Calculated properties

r2SCAN+rVV10 predicts that a-(SiO$_{2}$)$_{0.698}$(Al$_{2}$O$_{3}$)$_{0.183}$(CaO)$_{0.118}$ (remark: a learned potential made the glass; this method failed its lab check; its conductivities tend to be low) has a κ$_{AF}$(100 K) of 0.425 W m-1 K-1, a κ$_{AF}$(150 K) of 0.600 W m-1 K-1, a κ$_{AF}$(200 K) of 0.723 W m-1 K-1, a κ$_{AF}$(250 K) of 0.812 W m-1 K-1, a κ$_{AF}$(400 K) of 0.967 W m-1 K-1 and a κ$_{AF}$(500 K) of 1.02 W m-1 K-1. r²SCAN gives CuCNH$_{2}$S$_{2}$ [P2$_{1}$2$_{1}$2$_{1}$] a K/G of 1.73, a longitudinal sound velocity of 4.45 km s⁻¹, a shear wave velocity of 2.54 km s⁻¹, an average sound velocity of 2.83 km s⁻¹, a Θ$_{D}$ of 355 K and a κ$_{ph}$,min of 0.94 W m-1 K-1. r²SCAN gives PbGeAs$_{2}$O$_{8}$ [C2/m] an enthalpy of formation of -1.5 eV/atom. r²SCAN gives Ti$_{6}$IrIn [Pm-3] a DOS(E$_{F}$) of 1.16 per eV per atom. diffusion Monte Carlo on cohesion (with LDA's fixed nodes) predicts that ScSBr [Pmmn] has an E$_{coh}$ (DMC) of 4.83 eV/atom. r²SCAN predicts that CaScSi2 [Amm2] has an elastic constant C$_{11}$ of 174 GPa, an elastic constant C$_{12}$ of 49.0 GPa, an elastic constant C$_{13}$ of 26.2 GPa, an elastic constant C$_{22}$ of 140 GPa, an elastic constant C$_{23}$ of 44.8 GPa and an elastic constant C$_{33}$ of 128 GPa. r²SCAN gives V$_{6}$SiC$_{3}$ [P2$_{1}$/m] a 400–700 nm absorption cross section per volume of a sphere in water in the small-particle limit of 14 μm²/μm³ and a 700–1350 nm absorption cross section per volume of a sphere in water in the small-particle limit of 4.4 μm²/μm³. r2SCAN+rVV10 gives InGa3Sb4 [P-43m] (at 600 K) a cubic anharmonic force as a percentage of the harmonic force at classical thermal displacements of 25, a four-phonon scattering as a percentage of all scattering of heat-carrying phonons of 29 and a tunnelling contribution as a percentage of thermal conductivity of 2. r²SCAN gives the (11-20) surface of CaCuZnAl [R3m] (8.5 Å film) an electron work function of 4.0 eV. r2SCAN+rVV10 predicts that Si-terminated Mo$_{3}$Si(110) covered by Ni(001) (remark: this method failed its lab check) has a work of separation W$_{sep}$ of 4.80 J/m2, a work of adhesion W$_{ad}$ (at most 2γ_metal) of 4.80 J/m2 and a wetting angle of 50 degrees. r²SCAN gives HfTiRh [I4mm] an interband imaginary permittivity ε″ at 0.5 eV of 84, an interband imaginary permittivity ε″ at 0.75 eV of 49, an interband imaginary permittivity ε″ at 1 eV of 31, an interband imaginary permittivity ε″ at 1.25 eV of 27, an interband imaginary permittivity ε″ at 1.5 eV of 28 and an interband imaginary permittivity ε″ at 2 eV of 30. PBEsol predicts that Pt$_{2}$GaSi [P2$_{1}$/m] has an atomic volume of 15 Å³ per atom. r²SCAN predicts that La$_{3}$MgNi$_{2}$ [P4/mmm] has an atomic volume of 25 Å³ per atom. r2SCAN+rVV10 predicts that PtGa$_{2}$I$_{4}$Cl$_{4}$ [C2/m] has an average Bader volume of Pt of 23.9 Å3, an average Bader volume of Ga of 13.0 Å3, an average Bader volume of I of 42.2 Å3 and an average Bader volume of Cl of 34.3 Å3. r2SCAN+rVV10 with HSE06 band edges predicts that the point defect Fe$_{\mathrm{Sn}}$ in Ag$_{2}$CdSnSe$_{2}$S$_{2}$ [Fmm2] (in the growth limit that most favours this defect) has an energy of formation for net charge 0 with the electron chemical potential at the VBM of 1.42 eV, an energy of formation for net charge -1 with the electron chemical potential at the VBM of 1.51 eV and an energy of formation for net charge -2 with the electron chemical potential at the VBM of 3.19 eV. r²SCAN gives BaZn$_{2}$ [C2/m] a plasma frequency of 2.63 eV, a root mean square (RMS) electron velocity on the Fermi surface of 4.16 ×10⁵ m/s, an electrical resistivity times electron MFP of 32.9 ×10⁻¹⁶ Ω m², a minimum plasma frequency of 2.09 eV, a largest principal plasma frequency of 3.26 eV and a ρλ along the most favorable axis of 24.4 ×10⁻¹⁶ Ω m². PET-OMat-S (machine-learned potential) predicts that TaIrRhZn [I-4m2] (+1.5% uniaxial strain along [001]) has an atomic volume of 15 Å³ per atom. r²SCAN gives LaZr$_{2}$Zn [P4mm] an interband imaginary permittivity ε″ at 0.5 eV of 87, an interband imaginary permittivity ε″ at 0.75 eV of 65, an interband imaginary permittivity ε″ at 1 eV of 51, an interband imaginary permittivity ε″ at 1.25 eV of 37, an interband imaginary permittivity ε″ at 1.5 eV of 36 and an interband imaginary permittivity ε″ at 2 eV of 21. r²SCAN predicts that Hf3Ru3GeAs2 [P-62m] has a modulus of rigidity of 93.2 GPa, an elastic modulus of 243 GPa, a Poisson's ratio σ of 0.31, a density ρ of 12.2 g/cm3, an incompressibility K of 210 GPa and an elastic anisotropy index Aᵁ of 0.05. r2SCAN+rVV10 predicts that Ia-3 Y2O3(110) on Pca21 ZrO2(110) has a work of separation W$_{sep}$ of 3.18 J/m2, a shortest interfacial contact distance of 2.09 Å and a dipole-induced potential shift at the interface of -1.21 eV. PBEsol gives ReNbB$_{2}$ [Amm2] an enthalpy of formation of -0.5 eV/atom. HSE06 predicts that the Zn 2p3/2 XPS peak of Ba$_{2}$ZnO$_{3}$ [C2/c] has a binding energy below the valence band edge of 1016.41 eV. r2SCAN with spin–orbit coupling gives electrons in SrTi4(PO4)6 [R-3] (remark: The electrons are so heavy that they may hop rather than move in bands, which the calculation assumes) an absolute Seebeck coefficient S(T = 600 K) at doping level N = 1e+18 cm⁻³ of -858 uV/K, an absolute Seebeck coefficient S(T = 600 K) at doping level N = 1e+19 cm⁻³ of -659 uV/K, an absolute Seebeck coefficient S(T = 600 K) at doping level N = 1e+20 cm⁻³ of -461 uV/K and an absolute Seebeck coefficient S(T = 600 K) at doping level N = 1e+21 cm⁻³ of -262 uV/K. r2SCAN with spin–orbit coupling predicts that p-type transport in CaMg$_{3}$O$_{4}$ [Cmmm] has an absolute Seebeck coefficient S(T = 600 K) at doping level N = 1e+18 cm⁻³ of 736 uV/K, an absolute Seebeck coefficient S(T = 600 K) at doping level N = 1e+19 cm⁻³ of 539 uV/K, an absolute Seebeck coefficient S(T = 600 K) at doping level N = 1e+20 cm⁻³ of 346 uV/K and an absolute Seebeck coefficient S(T = 600 K) at doping level N = 1e+21 cm⁻³ of 184 uV/K. r2SCAN+U+rVV10 predicts that K$_{2}$NaCu$_{2}$Cl$_{6}$ [C2/m] has a volume magnetization μ$_{0M}$ of 0.041 T and a P(E$_{F}$) of -100 %. r2SCAN with spin–orbit coupling predicts that YScS$_{3}$ [Pnma] has an electronic band gap at the r2SCAN+SOC level of 0.62 eV. r²SCAN predicts that CaAgZn2Al2 [P-3m1] has a ρλ along the worst axis of 19.7 ×10⁻¹⁶ Ω m². r²SCAN gives TiPd$_{4}$Al [C2/m] a L* of 77, a redness (a*) of 1, a CIELAB yellow-blue coordinate b* of -4 and a C* (CIELAB color) of 4. r²SCAN gives Mg$_{2}$Cu$_{6}$P$_{5}$ [I4/mmm] an interband imaginary permittivity ε″ at 3 eV of 15 and an interband imaginary permittivity ε″ at 5 eV of 9.5. HSE06 gives Cs$_{2}$K(CO$_{3}$)F [C2] a calculated smallest direct gap of 5.36 eV. r²SCAN predicts that NbV2P [P42/n] has a bulk modulus B$_{0}$ of 210 GPa. r2SCAN with spin–orbit coupling gives p-type transport in antiferrodistortive strontium titanium oxide a highest power factor normalised by the relaxation time at 300 K of 33 ×10¹⁰ W/(m K² s), a highest power factor normalised by the relaxation time at 600 K of 69 ×10¹⁰ W/(m K² s) and a highest power factor normalised by the relaxation time at 900 K of 90 ×10¹⁰ W/(m K² s).